Calculated properties

* Ni2IrCu2Zn2 (C2/m, #12): r2SCAN D(E_F) with spin-orbit interaction 0.49 per eV per atom, cohesive energy per atom with spin-orbit coupling (SOC) 3.84 eV per atom
* TlAuS2 (P4/mbm, #127): r²SCAN+rVV10 D(E_F) with spin-orbit interaction 0.03 per eV per atom
* UIrGe (Pnma, #62): r2SCAN D(E_F) with spin-orbit interaction 0.43 per eV per atom
* TaCr3Pt12 (P4/mmm, #123): r2SCAN D(E_F) with spin-orbit interaction 1.02 per eV per atom, cohesive energy per atom with spin-orbit coupling (SOC) 5.42 eV per atom
* YRhPtAu (Pmmm, #47): r2SCAN D(E_F) with spin-orbit interaction 0.63 per eV per atom
* SrHfZrIr2 (I-4m2, #119): r2SCAN D(E_F) with spin-orbit interaction 0.64 per eV per atom
* Na2Ni2NpTe4 (C2/m): r²SCAN+rVV10 D(E_F) with spin-orbit interaction 0.48 per eV per atom
* Ta2MoFe (P4/mmm): r2SCAN D(E_F) with spin-orbit interaction 0.64 per eV per atom